When triclinic K₂GeSe₃ (space group P1̄) is calculated with r²SCAN+rVV10, the minimum germanium–selenium bond distance d_min is 2.30 angstrom and the minimum potassium–selenium bond distance d_min is 3.28 angstrom.
When monoclinic PuPa₂Na₂Se₆ (space group C2/m) is calculated with r²SCAN+rVV10, the minimum protactinium–selenium bond distance d_min is 2.88 angstrom, the minimum plutonium–selenium bond distance d_min is 2.96 angstrom and the minimum sodium–selenium bond distance d_min is 3.00 angstrom.
When triclinic C₂₄H₂₄MnN₆O₈S₂ (space group P1̄) is calculated with r²SCAN+rVV10, the minimum manganese–oxygen bond distance d_min is 2.14 angstrom.
When YbPdCu4 (space group F-43m) is calculated with DFT-r2SCAN, the shortest Cu–Cu distance is 2.46 angstrom, the minimum palladium–copper bond distance d_min is 2.90 angstrom and the minimum ytterbium–copper bond distance d_min is 2.90 angstrom.